DFT results

[PBEsol] CdHg2Zn2S5 [Imm2]: volume of the conventional unit cell = 457.3 Å³, number of formula units Z = 2
[PBEsol] CSi₂O₆ [C2]: volume of the conventional unit cell = 185.9 Å³, number of atoms in the cell = 18
[PBEsol] CdZn₂S₃ [P3m1]: volume of the conventional unit cell = 127.7 Å³, number of formula units Z = 1
[r2SCAN] Cu9Ta16O48 [Fmmm]: volume of the conventional unit cell (Z = 4) = 3413 Å³